r2SCAN+rVV10 gives Cs2ZnZrSe4 (Fddd) a volume of the conventional unit cell (Z = 8) of 2244 Å³.

SevenNet-l3i5 (machine-learned potential) predicts that Sn3Si2Ge11 (Pm) has a unit cell volume of 407.3 Å³ and a number of formula units Z of 1.

AM05 predicts that Li2SbBiO6 (R3) has a unit cell volume (hexagonal axes, 30 atoms) of 370.9 Å³.

PBEsol gives Ni3InSnSe2 (R-3m) a volume of the conventional unit cell (hexagonal axes, Z = 3) of 347.1 Å³.

MACE-MPA-0 (machine-learned potential) predicts that W6CoPt (P4/mmm) has a unit-cell volume (Z = 1) of 121.1 Å³.

PBEsol gives CaMg3H8 (Immm) a conventional cell volume (Z = 2) of 269.5 Å³.

PBEsol predicts that ScZn2 (Fd-3m) has a cell volume (Z = 8) of 389.0 Å³.

SevenNet-0 (machine-learned potential) predicts that Cu2NiMoO6 (R3) has a cell volume V (hexagonal axes, 30 atoms) of 324.2 Å³.